First-principles data

With r2SCAN+D3(BJ), we obtain for CsRb3HFBr2 (space group #6) (remark: doubtful: it includes the strain energy of another functional's geometry) a mixing enthalpy with respect to P2/m Rb4HFBr2 and P2/m Cs4HFBr2 of 2.550 meV atom⁻¹.